With PBE, we obtain for Hf3N4 in R-3m a net moment of 0.00 μB/formula unit.

With TASK, we obtain for orthorhombic MnFe4Pt3 in Pmm2 (remark: not the ground state) a net moment per formula unit of 17.44 μB.

Calculations on rhombohedral Sc3Ti2B4C2H2 in R-3m with r2SCAN yield a magnetic moment of 0.00 μB per formula unit.

With rVV10, we obtain for B2 AuMn in Pm-3m (remark: not the ground state) a total spin moment of 4.06 μB per formula unit.

With r2SCAN, we obtain for hexagonal Sc2Co3Ir in P6_3/mmc a total spin moment per formula unit of 0.00 μB.

Calculations on NiPO4 in Cmcm with r²SCAN+U yield a net magnetisation of 2.63 μB per formula unit.

Calculations on tetragonal CrCo2Ir2ZnGa2 in P4mm with PBEsol (remark: another spin order may be lower) yield a magnetic moment of 2.75 μB/formula unit.

With r2SCAN, we obtain for rhombohedral CdSc8Hf3Zr4N16 in R3m a net magnetic moment of 0.00 μB per formula unit.

Calculations on tetragonal FeIr2Mg3 in P4/mmm with MS2 (remark: not the ground state) yield a net moment per formula unit of 2.97 μB.

Calculations on rhombohedral InAlF6 in R-3 with r²SCAN+rVV10 yield a magnetic moment of 0.00 μB/formula unit.

With r²SCAN+rVV10, we obtain for M-type lutetium tantalate in C2/c a net magnetisation per formula unit of 0.00 μB.

With r2SCAN, we obtain for tetragonal ScCoPdIn in P4/nmm (remark: the magnetic order is undecided) a net magnetisation per formula unit of 0.00 μB.

Calculations on orthorhombic CrAu2 in Pnma with TM (remark: not the ground state) yield a net magnetic moment of 3.92 μB per formula unit.

With r²SCAN+rVV10, we obtain for monoclinic Ru2O3(SO3) in P2_1 a total spin moment per formula unit of 0.00 μB.

With PBEsol+SOC, we obtain for tetragonal Sc6Ru4FeCo in P4/mmm (remark: another spin order may be lower) a magnetic moment of 1.36 μB/formula unit.

Calculations on tetragonal barium trisulfide in P-42_1m with r2SCAN yield a total spin moment of 0.00 μB per formula unit.